{"compound": "CsNaO", "space_group": "No. 63", "method": "DFT (r2SCAN)", "magnetization M [μB/atom]": 0.00}
{"compound": "VRe₄N₃", "space_group": "No. 187", "method": "DFT (r2SCAN)", "heat of formation [eV atom⁻¹]": -0.40}
{"compound": "MgNiO₂", "space_group": "No. 166", "method": "r2SCAN+U", "calculated density [g/cc]": 5.18, "ΔE vs. competing phases [meV atom⁻¹]": 8}
{"compound": "LiMnF₄", "space_group": "No. 14", "method": "DFT (r2SCAN)", "calculated density [g/cc]": 3.52, "ΔE vs. competing phases [meV atom⁻¹]": -15, "cohesion energy [eV atom⁻¹]": 4.37}
{"compound": "Cu3Au-type ZnPt₃", "method": "PET-OMAD-S (machine-learned potential)", "bulk modulus K [GPa]": 214}
{"compound": "AgSbF₈", "space_group": "No. 12", "method": "DFT (r2SCAN)", "heat of formation [eV atom⁻¹]": -1.88}
{"compound": "TaMn₄Fe₃", "space_group": "No. 164", "method": "DFT (r2SCAN)", "heat of formation [eV atom⁻¹]": 0.06}
{"compound": "Ni₂SbTe₂", "space_group": "No. 194", "method": "r2SCAN+rVV10", "heat of formation [eV atom⁻¹]": -0.28}
{"compound": "Na₃Ni₂CoO₆", "space_group": "No. 12", "method": "DFT (r2SCAN)", "theoretical band gap E_g [eV]": 0.00}
{"compound": "K₂SrZn₂O₄", "space_group": "No. 12", "method": "r2SCAN with independent particles and HSE06's gap, where absorption reaches 1 per μm", "remark": "by direct transitions alone, 0.08 eV above the indirect gap", "optical absorption edge taken at α = 1 μm⁻¹ [eV]": 3.60}
{"compound": "BN", "space_group": "F-43m", "system": "+1% biaxial strain in the (110) plane", "method": "GFN1-xTB (tight binding)", "harmonic average of the effective mass of holes over crystal directions [m_0]": 0.761, "strain-induced change in total energy [meV atom⁻¹]": 3.628, "mean in-plane stress (negative in compression) [GPa]": 9.680}
{"compound": "MgIr2", "space_group": "Fd-3m", "method": "DFT (r2SCAN)", "maximum magnetic moment on an individual atom [μ_B]": 0.24, "J_s [T]": 0.11, "magnitude of the spin polarisation P at the Fermi energy [%]": 5, "ferromagnetic stabilization energy relative to the lowest competing magnetic order [meV per magnetic atom]": 7}